At the GGA-PBE level, AgLiTaNbO6 [R3] shows a unit-cell volume (hexagonal axes) of 359.1 Å³, a number of formula units Z of 3 and a volume per atom of 11.97 Å³.

At the r²SCAN+rVV10 level, WSTe [R3m, no. 160] shows a cell volume V (hexagonal axes) of 192.1 Å³ and a number of formula units Z of 3.

According to HSE, La2InSbN2 [R3m] has a cell volume V (hexagonal axes) of 430.6 Å³ and a number of atoms in the cell of 18.

According to GGA-PBE, Hf2Ni2GeSi3 [Pm, no. 6] has a unit-cell volume of 131.4 Å³ and a number of formula units Z of 1.

At the GGA-PBEsol level, Mn2NiAl3 [P4/mmm, no. 123] shows a conventional cell volume of 74.04 Å³ and a number of atoms in the cell of 6.

At the r²SCAN level, Cd4MgTe5 [I-4m2, no. 119] shows a conventional cell volume of 699.1 Å³ and a number of formula units Z of 2.

At the PET-OMAD-S (machine-learned potential) level, YScAl2N4 [R-3m] shows a unit cell volume (hexagonal axes) of 251.3 Å³ and a number of atoms in the cell of 24.

According to PBEsol+D3, LiO4I [I41/a, no. 88] (remark: doubtful: it relaxed to a cell whose proportions differ from the given one's by over 8%) has a unit-cell volume (Z = 4) of 285.1 Å³.

According to GGA-PBEsol, HfPSe [Immm, no. 71] has a unit-cell volume of 218.9 Å³, a number of atoms in the cell of 12 and a volume per atom of 18.24 Å³.

At the HISS+SOC level, Hf2SnTe3H6 [Cm, no. 8] shows a unit cell volume of 351.7 Å³ and a number of formula units Z of 2.

According to r²SCAN, Cu3Si [Pmmm, no. 47] has a volume of the unit cell (Z = 1) of 47.05 Å³.

At the PET-OMat-S (machine-learned potential) level, wurtzite InSb [P63mc] shows a unit cell volume (4 atoms) of 146.1 Å³.

According to r²SCAN, Heusler TiCo2Sn [Fm-3m, no. 225] has a volume of the unit cell (Z = 4) of 222.3 Å³.

At the HSE level, Ta2RhAu [P4/mmm, no. 123] shows a conventional cell volume (4 atoms) of 64.71 Å³.

At the LDA level, fcc In shows a conventional cell volume of 99.39 Å³, a number of atoms in the cell of 4 and a volume per atom of 24.85 Å³.

According to r²SCAN+rVV10, LiCu10Ta4Ni2S16 [P-4m2, no. 115] has a unit-cell volume (33 atoms) of 643.2 Å³.

According to GGA-PBEsol, LiInS2 [Pmmm, no. 47] has a volume of the unit cell (4 atoms) of 96.46 Å³ and a volume per atom of 24.12 Å³.

According to PET-MAD-S 1.6 (machine-learned potential), TiWB [Cmcm, no. 63] has a unit cell volume of 147.7 Å³, a number of atoms in the cell of 12 and a volume per atom of 12.31 Å³.

According to r²SCAN, MoMn2Co [Fm-3m] has a cell volume of 204.0 Å³, a number of atoms in the cell of 16 and a volume per atom of 12.75 Å³.

According to BLYP, Ni2CuIn [P4/mmm] has a unit cell volume (Z = 1) of 56.79 Å³.

At the r²SCAN level, Ba7In3O2 [Cmmm, no. 65] shows a unit cell volume (Z = 2) of 804.2 Å³.

At the r²SCAN level, Mo2CrIr5 [Amm2, no. 38] shows a cell volume of 228.0 Å³ and a number of atoms in the cell of 16.

According to HSEsol, Ba5Nb4S15 [P63/mmc, no. 194] has a unit cell volume of 1129 Å³ and a number of formula units Z of 2.

According to GGA-PBE, Pb2CdTe3 [P-3m1, no. 164] has a unit cell volume of 198.5 Å³ and a number of formula units Z of 1.

According to r²SCAN, PtAu3 [P4/mmm, no. 123] has a cell volume V (Z = 1) of 67.81 Å³ and a volume per atom of 16.95 Å³.

At the GGA-PBE level, Na2MgPb [P63/mmc, no. 194] shows a cell volume (Z = 2) of 235.8 Å³.

According to GAM, SrAlPt2Sn [I-4m2] has a unit-cell volume of 225.2 Å³, a number of atoms in the cell of 10 and a volume per atom of 22.52 Å³.

At the r²SCAN level, YNbCo2Ge4 [Immm, no. 71] shows a volume of the conventional unit cell of 513.0 Å³ and a number of formula units Z of 4.

At the PET-OMat-S (machine-learned potential) level, body-centered cubic Nb shows a unit cell volume of 36.58 Å³ and a number of atoms in the cell of 2.

According to PBE+U, Eu2CoB10 [Pbam, no. 55] has a unit cell volume of 269.6 Å³, a number of formula units Z of 2 and a volume per atom of 10.37 Å³.

At the GGA-PBE level, rutile SnO2 shows a cell volume V (6 atoms) of 75.54 Å³ and a volume per atom of 12.59 Å³.

At the GGA-PBEsol level, NaSbTe2 [C2/c, no. 15] shows a cell volume (16 atoms) of 493.0 Å³ and a volume per atom of 30.81 Å³.